Calculated properties

1. orthorhombic Sr$_{2}$MgAu$_{2}$ (space group Immm): DFT (r2SCAN) calculated E$_{gap}$ 0.0 eV
2. rhombohedral Na$_{2}$ScO$_{6}$I (space group R$\bar{3}$): DFT (PBEsol) calculated minimum vertical band gap 2.377 eV
3. monoclinic MnFe$_{4}$Pt$_{3}$ (space group Pm), (001) in-plane biaxial strain of +2%, no out-of-plane cell relaxation: SevenNet-0 (machine-learned potential) (remark: doubtful) half-trace of the in-plane stress tensor (compression negative) 3.794 GPa
4. tetragonal NpOI (space group P4/nmm), $\mathrm{Te_{I}}$, 1 out of 8: rVV10 substitutional energy 0.4 eV
5. orthorhombic Ti$_{2}$NbSn (space group Cmcm), (010) facet: DFT (r2SCAN) WF 4.5 eV
6. monoclinic C$_{6}$H$_{8}$F$_{12}$N$_{4}$Ta$_{2}$ (space group P2$_{1}$/c): r2SCAN+rVV10 E$_{hull}$ 92 meV atom⁻¹, cohesive energy per atom 5.07 eV atom⁻¹, crystal density 3.46 g/cm3, SOC-corrected formation energy -1.582 eV atom⁻¹
7. hafnium oxide–Au$_{3}$Ag interface: DFT (r2SCAN) (remark: a learned potential made the glass) vacuum WF of the gate electrode with the dielectric removed 4.50 eV, unrelaxed interfacial separation energy per unit area 0.618 J/m²
8. Mo2Sn2PtS10 (space group P-3m1): LAK calculated E$_{gap}$ 0.0 eV
9. monoclinic C$_{6}$H$_{18}$Cl$_{2}$O$_{6}$P$_{2}$Pd (space group Cc): r2SCAN+rVV10 number of 4d electrons per palladium atom in filled states 9.0, occupied Pd 4d band centre relative to the VBM -1.82 eV, number of 1s electrons per hydrogen atom in filled states 0.7, occupied H 1s band centre relative to the VBM -4.79 eV, number of 2p electrons per carbon atom in filled states 3.0, occupied C 2p band centre relative to the VBM -4.87 eV
10. Mn3Ir (space group Pmmn): DFT (r2SCAN) lightness in the CIE L*a*b* color space 77, CIELAB a* 1, b* value 0.00, C* value in CIELAB color space 1
11. triclinic C$_{24}$H$_{24}$MnN$_{6}$O$_{4}$ (space group P$\bar{1}$): r2SCAN+rVV10 net spin moment 0.0 μ_B/atom
12. triclinic Bi$_{2}$MnF$_{12}$ (space group P1), absolute temperature 300 K: r2SCAN+U phonon frequency below which 50% of the heat is carried 31 cm-1, phonon frequency below which 90% of the heat is carried 197 cm-1
13. orthorhombic Y$_{3}$O$_{4}$Cl (space group Cmcm): DFT (r2SCAN) V$_{zz}$ at the Cl nucleus -4.38 ×10²¹ V/m², EFG asymmetry parameter η at the Cl site 0.68, Cl quadrupolar coupling magnitude 8.65 MHz, position of the highest-frequency peak in the chlorine NQR spectrum 4.64 MHz
14. rhombohedral La$_{8}$GeBi$_{3}$Te$_{4}$ (space group R$\bar{3}$m): r2SCAN+rVV10 elastic modulus c$_{11}$ 97.8 GPa, elastic modulus c$_{12}$ 30.1 GPa, elastic modulus c$_{13}$ 43.9 GPa, elastic modulus c$_{33}$ 79.8 GPa, elastic modulus c$_{44}$ 48.0 GPa, elastic modulus c$_{14}$ -20.8 GPa
15. rhombohedral CaTiAs$_{2}$ (space group R$\bar{3}$m): DFT (r2SCAN) wavelength of the reflectance dip 580 nm, reflectance at the local minimum of the reflection spectrum 32 %
16. monoclinic phosphorus pentaselenide (space group P2$_{1}$/c): r2SCAN-L formation energy per atom 0.0 eV atom⁻¹